DFT results

- Y₂AuMg (space group Fm3̄m): PBEsol cell volume V (Z = 4) 381.5 Å³, volume per atom 23.84 Å³
- Mg₆Sb₃As (space group R3̄m): PBEsol cell volume V (hexagonal axes) 820.3 Å³, number of atoms in the cell 30
- InGa3P3As (space group R3m): HSE06 cell volume V (hexagonal axes) 535.0 Å³, number of formula units Z 3
- TiPtSi (space group F4̄3m): SevenNet-0 (machine-learned potential) cell volume V (Z = 4) 205.8 Å³
- In3PAsSb (space group P3m1): LDA cell volume V 169.7 Å³, number of formula units Z 1
- GaAl5As5P (space group Pm): PET-OMAD-S (machine-learned potential) cell volume V 269.2 Å³, number of atoms in the cell 12, volume per atom 22.44 Å³
- WTaSe₃Te (space group P3m1): rev-vdW-DF2 cell volume V 134.7 Å³, number of atoms in the cell 6, volume per atom 22.45 Å³
- Nb₃Si₃C₅ (space group Cm): PBEsol cell volume V (22 atoms) 231.4 Å³
- V₃WO₄(PO₄)₄ (space group P2): r²SCAN+rVV10 cell volume V 307.7 Å³, number of formula units Z 1
- α-titanium nitride bromide (space group Pmmn): r²SCAN+rVV10 cell volume V 109.4 Å³, number of atoms in the cell 6
- LiGaMo2O8 (space group P-1): PBEsol cell volume V (Z = 2) 310.3 Å³, volume per atom 12.93 Å³
- skutterudite CeFe₄P₁₂: PBEsol cell volume V 457.3 Å³, number of atoms in the cell 34, volume per atom 13.45 Å³
- Rh₂ZrGa (space group I4/mmm): r2SCAN cell volume V (Z = 2) 124.2 Å³, volume per atom 15.52 Å³
- RuCoNiSi₆ (space group Imm2): PET-OMat-S (machine-learned potential) cell volume V 248.9 Å³, number of formula units Z 2
- Rh₃B (space group Pnma): r2SCAN cell volume V (Z = 4) 190.7 Å³
- LuBi3O6 (space group P1): r2SCAN cell volume V 315.6 Å³, number of formula units Z 2, volume per atom 15.78 Å³